First-principles data

r2SCAN+U with independent particles and HSE06's gap, where absorption reaches 1 per μm run on inverse spinel NiFe2O4 [Imma, #74], gap: HSE06, wavelength: 589, thickness: 500 (remark: by direct transitions alone, 0.56 eV above the indirect gap) finished: photon energy at which absorption reaches 1 per μm = 3.15 eV
r2SCAN+U+rVV10 with independent particles and r2SCAN+U+rVV10's gap, where absorption reaches 1 per μm run on dysprosium copper oxide (DyCuO3) [Pnma, #62] (remark: by direct transitions alone, 0.15 eV above the indirect gap) finished: photon energy at which absorption reaches 1 per μm = 1.24 eV